Simulation summary

When a neutral oxygen vacancy (V_O) (site 2 of 6) in La3LuO6 (space group Pm) (30-atom cell) is calculated with r²SCAN, the average outward displacement of the defect's nearest neighbors is 0.006 angstrom and the maximum atomic displacement in the host lattice is 0.462 angstrom.

We ran r²SCAN on a neutral zirconium vacancy (V_Zr) (site 1 of 2) in Hf3Zr2CN4 (space group R3m) (30-atom cell) and found that its average outward displacement of the defect's nearest neighbors is 0.069 angstrom and its maximum atomic displacement in the host lattice is 0.088 angstrom.

We ran r2SCAN+D3(BJ) on neutral antisite selenium on the sulfur sublattice (Se_S) (site 5 of 6) in HfSn3S6Se2 (space group P3m1) (36-atom cell) and found that its average outward displacement of the defect's nearest neighbors is 0.043 angstrom and its maximum atomic displacement in the host lattice is 0.050 angstrom.

We ran r²SCAN on a neutral Ge vacancy in Nb2BGe (space group P63/mmc) (32-atom cell) and found that its average outward displacement of the defect's nearest neighbors is -0.032 angstrom and its maximum atomic displacement in the host lattice is 0.084 angstrom.